- Al₄As₃Bi in Amm2, orthorhombic: PBEsol unit cell volume (Z = 2) 398.4 Å³, volume per atom 24.90 Å³